DFT results

MgAl$_2$GeP$_4$ in #31 by r²SCAN -> cell volume V (Z = 2) 340.8 Å³
PdCu$_2$Sb$_2$ in #11 by r2SCAN+rVV10 -> unit cell volume (10 atoms) 185.9 Å³
Al$_5$InSb$_6$ in #157 by PBEsol0 -> volume of the unit cell (Z = 1) 352.8 Å³
AuAsTe in Cm by r2SCAN+rVV10 -> unit cell volume (Z = 4) 293.2 Å³
Na2In2GeS6 in Cc by vdW-DF2 -> unit cell volume (44 atoms) 1205 Å³
GeBi$_3$InTe$_7$ in #156 by rev-vdW-DF2 -> cell volume V (12 atoms) 392.0 Å³
Pd$_2$BiSb in #187 by r²SCAN -> volume of the unit cell (Z = 1) 86.96 Å³
cubic aluminum phosphide by GFN1-xTB (tight binding) -> volume of the unit cell 172.2 Å³, number of atoms in the cell 8
HgInPS in R3m by GGA-PBEsol -> cell volume V (hexagonal axes, 12 atoms) 304.0 Å³
Na$_2$CaH$_2$Cl$_2$ in #123 by SevenNet-l3i5+D3(BJ) (machine-learned potential) -> conventional cell volume 164.2 Å³, number of formula units Z 1
MoSeTe in #156 by LDA -> cell volume V (12 atoms) 265.5 Å³, volume per atom 22.13 Å³
strontium titanate in #38 by r²SCAN -> unit cell volume (Z = 2) 120.0 Å³, volume per atom 12.00 Å³
Au$_2$AgZn in #123 by r2SCAN+SOC -> unit-cell volume (Z = 1) 65.57 Å³
KCo$_2$S$_2$ in #139 by r2SCAN+rVV10 -> cell volume V (Z = 2) 180.8 Å³, volume per atom 18.08 Å³
Tl$_2$In$_2$V$_2$O$_7$ in #164 by r2SCAN+rVV10 -> unit-cell volume (Z = 1) 225.4 Å³
CaCoO2 in P4/mmm by GGA-PBE -> volume of the conventional unit cell 46.86 Å³, number of atoms in the cell 4, volume per atom 11.71 Å³
Au$_4$Ag$_7$Sb in #12 by r²SCAN -> cell volume V (24 atoms) 432.9 Å³
MgCePd$_2$P$_2$ in #164 by r²SCAN -> cell volume V 104.6 Å³, number of atoms in the cell 6
CuTaO$_3$ in #148 by MACE-MPA-0 (machine-learned potential) -> volume of the unit cell (hexagonal axes, 30 atoms) 364.2 Å³
TlHoS2 in R-3m by r2SCAN+rVV10 -> volume of the conventional unit cell (hexagonal axes) 305.2 Å³, number of formula units Z 3
cesium tetrachlorochromate(II) in #139 by GGA-PBEsol -> unit-cell volume 417.3 Å³, number of formula units Z 2
Dy$_3$NSe$_3$ in #62 by r2SCAN+D4 -> unit cell volume (28 atoms) 639.2 Å³, volume per atom 22.83 Å³
SrMgPd$_2$Zn in #119 by GGA-PBEsol -> cell volume V 202.9 Å³, number of atoms in the cell 10, volume per atom 20.29 Å³
BeHgSi$_2$P$_4$ in #82 by r²SCAN -> cell volume V 301.3 Å³, number of atoms in the cell 16, volume per atom 18.83 Å³